{"formula": "Cs2AgPuBr6", "sg": "Fm-3m, #225", "xc": "r2SCAN+rVV10", "nearest neighbours (Ag–Br) [Å]": 2.80, "nearest neighbours (Pu–Br) [Å]": 2.84, "nearest neighbours (Cs–Br) [Å]": 3.99}
{"formula": "Ni2SbAs", "sg": "Pbcm", "xc": "r2SCAN", "plasma frequency [eV]": 5.66, "rms Fermi velocity [×10⁵ m/s]": 6.48, "resistivity times mean free path [×10⁻¹⁶ Ω m²]": 10.7, "lowest plasma frequency [eV]": 5.59, "highest plasma frequency [eV]": 5.70, "resistivity times mean free path along best axis [×10⁻¹⁶ Ω m²]": 10.2}
{"formula": "La2Ni4InAl", "sg": "P-3m1", "xc": "r2SCAN", "wavelength (dip in reflectance) [nm]": 740, "reflectance (dip in reflectance) [%]": 53}
{"formula": "Rb4LaNp3S8", "sg": "R-3m, #166", "xc": "r2SCAN+rVV10", "energy above hull [meV/atom]": 0.0, "cohesive energy [eV/atom]": 4.92, "density [g/cm³]": 5.17, "formation energy with spin-orbit coupling [eV/atom]": -1.955}
{"formula": "Ba3Ca2Si2N6", "sg": "C2/c, #15", "xc": "r2SCAN", "mean Bader charge (Ba) [e]": 1.38, "mean Bader charge (Ca) [e]": 1.46, "mean Bader charge (Si) [e]": 3.07, "mean Bader charge (N) [e]": -2.20}
{"formula": "Tm2S3 (thulium(III) sulfide)", "sg": "Pnma, #62", "case": "(100) face", "xc": "r2SCAN+rVV10", "surface energy [J/m2]": 0.87}
{"formula": "amorphous B0.8Zn0.2O1.4 on GaN", "xc": "r2SCAN", "remark": "a learned potential made the glass", "insulator density [g/cm³]": 2.233, "insulator's optical permittivity": 2.214}
{"formula": "Sr3PtO6", "sg": "R-3, #148", "case": "at 300 K", "xc": "r2SCAN", "frequency below which heat is carried (50%) [cm-1]": 43, "frequency below which heat is carried (90%) [cm-1]": 108}